DFT results

According to r²SCAN, BaB2S4 in Cc has an elastic stiffness constant C46 of -3.1 GPa. At the r²SCAN+rVV10 level, C11H10CrO3 in P21/m shows an elastic stiffness constant C44 of 1.0 GPa, an elastic stiffness constant C55 of 6.9 GPa, an elastic stiffness constant C66 of 7.0 GPa, an elastic stiffness constant C15 of 4.4 GPa, an elastic stiffness constant C25 of 0.7 GPa and an elastic stiffness constant C35 of 2.0 GPa. At the r²SCAN level, LaMgPd4Al2 in R-3m shows an elastic stiffness constant C11 of 169 GPa, an elastic stiffness constant C12 of 96.1 GPa, an elastic stiffness constant C13 of 73.6 GPa, an elastic stiffness constant C33 of 146 GPa, an elastic stiffness constant C44 of 27.9 GPa and an elastic stiffness constant C14 of -5.5 GPa. At the r²SCAN level, Sr3Au2Al7 in R-3m shows an elastic stiffness constant C11 of 114 GPa, an elastic stiffness constant C12 of 31.8 GPa, an elastic stiffness constant C13 of 41.0 GPa, an elastic stiffness constant C33 of 134 GPa, an elastic stiffness constant C44 of 45.3 GPa and an elastic stiffness constant C14 of -4.1 GPa. At the r²SCAN level, Tl2Cu2SnS4 in Ibam shows an elastic stiffness constant C44 of 4.9 GPa, an elastic stiffness constant C55 of 21.1 GPa and an elastic stiffness constant C66 of 22.3 GPa. At the r²SCAN level, Pt3In2Sn2 in C2/m shows an elastic stiffness constant C44 of 48.7 GPa, an elastic stiffness constant C55 of 32.0 GPa, an elastic stiffness constant C66 of 35.0 GPa, an elastic stiffness constant C15 of -26.6 GPa, an elastic stiffness constant C25 of 3.3 GPa and an elastic stiffness constant C35 of -19.7 GPa. According to r²SCAN, Pt5Zn2Ge in Pbam has an elastic stiffness constant C44 of 80.3 GPa, an elastic stiffness constant C55 of 96.4 GPa and an elastic stiffness constant C66 of 51.0 GPa. At the r²SCAN+U level, BaSr4Fe5O15 in Cmmm shows an elastic stiffness constant C44 of 112 GPa, an elastic stiffness constant C55 of 112 GPa and an elastic stiffness constant C66 of 84.7 GPa. According to r²SCAN, YCuGa in C2/m has an elastic stiffness constant C11 of 134 GPa, an elastic stiffness constant C12 of 57.3 GPa, an elastic stiffness constant C13 of 50.1 GPa, an elastic stiffness constant C22 of 181 GPa, an elastic stiffness constant C23 of 50.9 GPa and an elastic stiffness constant C33 of 162 GPa. According to r²SCAN, Dy3NiSi2 in Pnma has an elastic stiffness constant C44 of 67.5 GPa, an elastic stiffness constant C55 of 51.5 GPa and an elastic stiffness constant C66 of 62.8 GPa. According to r²SCAN, Ba2EuNbO6 in C2/c has an elastic stiffness constant C11 of 218 GPa, an elastic stiffness constant C12 of 92.9 GPa, an elastic stiffness constant C13 of 101 GPa, an elastic stiffness constant C22 of 218 GPa, an elastic stiffness constant C23 of 93.1 GPa and an elastic stiffness constant C33 of 222 GPa. At the r²SCAN level, Mg4Au3Ge in P4/mmm shows an elastic stiffness constant C11 of 102 GPa, an elastic stiffness constant C12 of 70.1 GPa, an elastic stiffness constant C13 of 73.1 GPa, an elastic stiffness constant C33 of 93.5 GPa, an elastic stiffness constant C44 of 36.3 GPa and an elastic stiffness constant C66 of 42.1 GPa. According to r²SCAN, Ca4RhAg in C2/c has an elastic stiffness constant C44 of 12.0 GPa, an elastic stiffness constant C55 of 12.9 GPa, an elastic stiffness constant C66 of 4.9 GPa, an elastic stiffness constant C15 of 6.1 GPa, an elastic stiffness constant C25 of 3.3 GPa and an elastic stiffness constant C35 of -4.1 GPa. According to r²SCAN+U, vanadium dioxide in P1 has an elastic stiffness constant C11 of 212 GPa, an elastic stiffness constant C12 of 103 GPa, an elastic stiffness constant C13 of 98.8 GPa, an elastic stiffness constant C22 of 308 GPa, an elastic stiffness constant C23 of 109 GPa and an elastic stiffness constant C33 of 292 GPa. According to r²SCAN, Ca2LaIn3 in Cmmm has an elastic stiffness constant C44 of 38.2 GPa, an elastic stiffness constant C55 of 39.5 GPa and an elastic stiffness constant C66 of 9.8 GPa. According to r²SCAN+rVV10, HfVSe4 in C2/m has an elastic stiffness constant C46 of -7.2 GPa.